Calculated properties

[r2SCAN+rVV10] C13H18N2OS (Cc): electrons per atom (filled shells, N 2p) = 3.4, band centre from the valence band top (filled shells, N 2p) = -5.74 eV, electrons per atom (filled shells, S 3p) = 4.4, band centre from the valence band top (filled shells, S 3p) = -1.50 eV
[DFT-r2SCAN] SrLaFeRuO6 (P21): density = 6.56 g/cm³, energy above competing phases = 9 meV/atom, cohesive energy = 5.79 eV/atom
[r2SCAN with HSE06 band edges] MgMoO₄·H₂O (P-1, No. 2), Li-on-Mg substitution, defect formation energy minimized over growth conditions: formation energy with Fermi level at valence band top (charge 0) = 1.73 eV, formation energy with Fermi level at valence band top (charge -1) = 3.71 eV
[r2SCAN+rVV10] Ba₄HfP₄ (P-43n, No. 218): shear modulus = 19.0 GPa, Young's modulus = 49.9 GPa, Poisson ratio = 0.31, density = 4.79 g/cm³, hydrostatic bulk modulus = 44.8 GPa, universal anisotropy index = 0.11
[MACE-MPA-0 (machine-learned potential)] Co₂SnY (I4/mmm, No. 139), lattice parameters set to YRh₂Sn values (remark: doubtful: it relaxed to a cell whose proportions differ from the given one's by over 8%): lowest optical phonon at the zone centre (negative if imaginary) = 109.5 cm⁻¹
[DD-RSH-CAM with spin-orbit coupling] chalcopyrite P₂SnZn: theoretical excess of the least direct gap over the band gap by DD-RSH-CAM = 0.00 eV
[DFT-r2SCAN] Rh3Pt2Ni (P3m1) (remark: not the ground state): net magnetic moment = 0.78 μB/atom
[DFT-r2SCAN] Ir4AgB3 (Pmmm): mean Bader basin volume (Ir) = 15.5 Å³, mean Bader basin volume (Ag) = 15.3 Å³, mean Bader basin volume (B) = 6.0 Å³